Q: What does DFT-r2SCAN give for tetragonal Cr₂MnAl (space group P4mm, tetragonal)?
A: The Cr 3d projected DOS at the Fermi level (states/eV per Cr atom) is 0.66, the Mn 3d projected DOS at the Fermi level (states/eV per Mn atom) is 0.65 and the Al 3p projected DOS at the Fermi level (states/eV per Al atom) is 0.12.

Q: What does DFT-r2SCAN give for orthorhombic Ag₅Zn₂Al (space group Pbam, orthorhombic)?
A: The imaginary part of the interband dielectric function at 3 eV is 6.8 and the imaginary part of the interband dielectric function at 5 eV is 3.2.

Task: estimate the DFT-r2SCAN result for monoclinic TaRh₂Ir₈ (space group C2/m, monoclinic).
Answer: imaginary part of the interband dielectric function at 0.5 eV 225, imaginary part of the interband dielectric function at 0.75 eV 127, imaginary part of the interband dielectric function at 1 eV 83, imaginary part of the interband dielectric function at 1.25 eV 63, imaginary part of the interband dielectric function at 1.5 eV 51 and imaginary part of the interband dielectric function at 2 eV 35

Task: estimate the DFT-r2SCAN result for orthorhombic InAsO₄ (indium orthoarsenate) (space group Pnma, orthorhombic).
Answer: principal EFG component V_zz at the In site -13.2 ×10²¹ V/m², In quadrupolar asymmetry parameter η_Q 0.94, absolute value of the nuclear quadrupole coupling constant of indium 246 MHz, highest-frequency In NQR line 37.8 MHz, principal EFG component V_zz at the As site -3.83 ×10²¹ V/m² and As quadrupolar asymmetry parameter η_Q 0.86

Q: What does r2SCAN+rVV10 give for monoclinic Tl₂Cu₃Br₈ (space group C2/m, monoclinic)?
A: The average volume per atom is 28.9 Å^3/atom.

Task: estimate the DFT-r2SCAN result for tetragonal CoSn₄ (space group P4/mmm, tetragonal).
Answer: mean Co Bader volume 14.5 Å³ and mean Sn Bader volume 25.4 Å³

Task: estimate the DFT-r2SCAN result for tetragonal Rh₆IrZn (space group P4/mmm, tetragonal).
Answer: C11 413 GPa, C12 193 GPa, C13 194 GPa, C33 387 GPa, C44 161 GPa and C66 174 GPa

Q: What does BEEF-vdW give for rhombohedral InGeTe₂ (space group R3̄m, rhombohedral) (+3% biaxial strain in the (0001) plane) (remark: without LO-TO splitting)?
A: The highest-frequency Γ mode without LO–TO splitting is 125 1/cm.